Calculated properties

r2SCAN run on ZrCu4 (I4/m) finished: number of 4d electrons per zirconium atom in filled states = 3.5, barycentre of the filled part of the Zr 4d band referenced to the Fermi energy = -2.83 eV, number of 3d electrons per copper atom in filled states = 9.7, barycentre of the filled part of the Cu 3d band referenced to the Fermi energy = -3.49 eV
r2SCAN+rVV10 run on monoclinic C₁₁H₁₄BCoF₄ (Cc) finished: number of 3d electrons per cobalt atom in filled states = 7.5, cobalt 3d band centre (filled states only, valence band top at zero) = -1.05 eV, number of 2p electrons per boron atom in filled states = 0.8, boron 2p band centre (filled states only, valence band top at zero) = -6.48 eV, number of 2p electrons per carbon atom in filled states = 2.9, carbon 2p band centre (filled states only, valence band top at zero) = -4.62 eV
r2SCAN+rVV10 run on monoclinic C₁₂H₁₃NO₅ (P2₁) finished: number of 2p electrons per carbon atom in filled states = 2.6, carbon 2p band centre (filled states only, valence band top at zero) = -5.25 eV, number of 1s electrons per hydrogen atom in filled states = 0.7, hydrogen 1s band centre (filled states only, valence band top at zero) = -5.52 eV, number of 2p electrons per oxygen atom in filled states = 4.5, oxygen 2p band centre (filled states only, valence band top at zero) = -3.58 eV
r2SCAN run on Sc3RhPdPtGa3 (P-6) finished: number of 3d electrons per scandium atom in filled states = 1.8, barycentre of the filled part of the Sc 3d band referenced to the Fermi energy = -2.36 eV, number of 4d electrons per rhodium atom in filled states = 8.4, barycentre of the filled part of the Rh 4d band referenced to the Fermi energy = -2.67 eV, number of 4d electrons per palladium atom in filled states = 9.3, barycentre of the filled part of the Pd 4d band referenced to the Fermi energy = -3.66 eV
r2SCAN+U+rVV10 run on NiFeCl5 (C2/c) finished: number of 3d electrons per nickel atom in filled states = 8.3, nickel 3d band centre (filled states only, valence band top at zero) = -3.34 eV, number of 3d electrons per iron atom in filled states = 5.8, iron 3d band centre (filled states only, valence band top at zero) = -5.95 eV, number of 3p electrons per chlorine atom in filled states = 5.5, chlorine 3p band centre (filled states only, valence band top at zero) = -2.19 eV
r2SCAN+rVV10 run on orthorhombic AuRb₂Sb (Cmcm) finished: number of 4p electrons per rubidium atom in filled states = 6.0, rubidium 4p band centre (filled states only, valence band top at zero) = -12.14 eV, number of 5d electrons per gold atom in filled states = 9.8, gold 5d band centre (filled states only, valence band top at zero) = -3.66 eV, number of 5s electrons per antimony atom in filled states = 1.7, antimony 5s band centre (filled states only, valence band top at zero) = -8.44 eV
r2SCAN run on monoclinic Al₃Fe₂La₃ (C2/m) finished: number of 3p electrons per aluminum atom in filled states = 2.1, barycentre of the filled part of the Al 3p band referenced to the Fermi energy = -1.83 eV
r2SCAN+rVV10 run on C24H22CuN4O8 (P-1) finished: number of 2p electrons per carbon atom in filled states = 2.7, carbon 2p band centre (filled states only, valence band top at zero) = -5.26 eV, number of 2p electrons per oxygen atom in filled states = 4.7, oxygen 2p band centre (filled states only, valence band top at zero) = -4.05 eV
r2SCAN+rVV10 run on Ag3Cl8 (C2/m) finished: number of 4d electrons per silver atom in filled states = 9.5, barycentre of the filled part of the Ag 4d band referenced to the Fermi energy = -3.73 eV, number of 3p electrons per chlorine atom in filled states = 5.3, barycentre of the filled part of the Cl 3p band referenced to the Fermi energy = -2.88 eV
r2SCAN+rVV10 run on rhombohedral SnTl₈O₆ (R3̄) finished: number of 5p electrons per tin atom in filled states = 0.9, tin 5p band centre (filled states only, valence band top at zero) = -3.84 eV, number of 2p electrons per oxygen atom in filled states = 4.9, oxygen 2p band centre (filled states only, valence band top at zero) = -2.40 eV
r2SCAN run on PdPtAl (P63/mmc) finished: number of 4d electrons per palladium atom in filled states = 9.3, barycentre of the filled part of the Pd 4d band referenced to the Fermi energy = -3.52 eV, number of 5d electrons per platinum atom in filled states = 9.1, barycentre of the filled part of the Pt 5d band referenced to the Fermi energy = -3.27 eV, number of 3p electrons per aluminum atom in filled states = 2.1, barycentre of the filled part of the Al 3p band referenced to the Fermi energy = -4.22 eV
r2SCAN run on tetragonal Ga₄Pt₃MnSr₂ (P4̄m2) finished: number of 3d electrons per manganese atom in filled states = 5.5, barycentre of the filled part of the Mn 3d band referenced to the Fermi energy = -3.27 eV, number of 5d electrons per platinum atom in filled states = 9.1, barycentre of the filled part of the Pt 5d band referenced to the Fermi energy = -3.50 eV, number of 4s electrons per gallium atom in filled states = 1.4, barycentre of the filled part of the Ga 4s band referenced to the Fermi energy = -6.55 eV
r2SCAN+rVV10 run on RbK2Tl3Br6 (C2/m) finished: number of 6p electrons per thallium atom in filled states = 0.8, number of 4p electrons per bromine atom in filled states = 5.6, bromine 4p band centre (filled states only, valence band top at zero) = -1.32 eV
r2SCAN run on tetragonal PdNa₂Cl₄ (P4/ncc) finished: number of 4d electrons per palladium atom in filled states = 8.8, palladium 4d band centre (filled states only, valence band top at zero) = -1.72 eV, number of 3p electrons per chlorine atom in filled states = 5.5, chlorine 3p band centre (filled states only, valence band top at zero) = -2.64 eV
r2SCAN run on tetragonal AlGaPt₂Ca (I4̄m2) finished: number of 3p electrons per aluminum atom in filled states = 2.1, barycentre of the filled part of the Al 3p band referenced to the Fermi energy = -4.07 eV
r2SCAN run on dhcp Co finished: number of 3d electrons per cobalt atom in filled states = 7.8, barycentre of the filled part of the Co 3d band referenced to the Fermi energy = -2.82 eV
r2SCAN run on orthorhombic Mg₄La₃Ge₄ (Immm) finished: number of 4p electrons per germanium atom in filled states = 3.6, barycentre of the filled part of the Ge 4p band referenced to the Fermi energy = -2.38 eV
r2SCAN run on orthorhombic Ni₄Sc₂YSi₄ (Immm) finished: number of 3p electrons per silicon atom in filled states = 3.2, barycentre of the filled part of the Si 3p band referenced to the Fermi energy = -3.31 eV
r2SCAN run on orthorhombic BaLiCsF₄ (Cmcm) finished: number of 5p electrons per cesium atom in filled states = 5.9, cesium 5p band centre (filled states only, valence band top at zero) = -4.59 eV, number of 5p electrons per barium atom in filled states = 5.9, barium 5p band centre (filled states only, valence band top at zero) = -9.12 eV, number of 2p electrons per fluorine atom in filled states = 5.8, fluorine 2p band centre (filled states only, valence band top at zero) = -0.95 eV
r2SCAN run on Sr2Rh4IrSn3 (P-4m2) finished: number of 5p electrons per tin atom in filled states = 2.8, barycentre of the filled part of the Sn 5p band referenced to the Fermi energy = -3.04 eV
r2SCAN run on monoclinic Mo₂Nb₅Ti₅ (C2/m) finished: number of 3d electrons per titanium atom in filled states = 2.8, barycentre of the filled part of the Ti 3d band referenced to the Fermi energy = -1.30 eV, number of 4d electrons per niobium atom in filled states = 4.4, barycentre of the filled part of the Nb 4d band referenced to the Fermi energy = -1.66 eV, number of 4d electrons per molybdenum atom in filled states = 5.4, barycentre of the filled part of the Mo 4d band referenced to the Fermi energy = -2.03 eV
r2SCAN run on YPd2Si2 (I4/mmm) finished: number of 4d electrons per yttrium atom in filled states = 2.1, barycentre of the filled part of the Y 4d band referenced to the Fermi energy = -2.62 eV, number of 4d electrons per palladium atom in filled states = 9.3, barycentre of the filled part of the Pd 4d band referenced to the Fermi energy = -3.96 eV, number of 3p electrons per silicon atom in filled states = 3.0, barycentre of the filled part of the Si 3p band referenced to the Fermi energy = -3.68 eV
r2SCAN run on tetragonal SnMgTm (I4/mmm) finished: number of 5d electrons per thulium atom in filled states = 2.2, barycentre of the filled part of the Tm 5d band referenced to the Fermi energy = -1.90 eV, number of 5s electrons per tin atom in filled states = 1.4, barycentre of the filled part of the Sn 5s band referenced to the Fermi energy = -7.59 eV, number of 5p electrons per tin atom in filled states = 3.6, barycentre of the filled part of the Sn 5p band referenced to the Fermi energy = -2.25 eV
r2SCAN+rVV10 run on hexagonal Nb₂Se₃S (P6̄m2) finished: number of 4d electrons per niobium atom in filled states = 4.0, number of 4p electrons per selenium atom in filled states = 4.3, barycentre of the filled part of the Se 4p band referenced to the Fermi energy = -2.93 eV, number of 3p electrons per sulfur atom in filled states = 4.4, barycentre of the filled part of the S 3p band referenced to the Fermi energy = -3.20 eV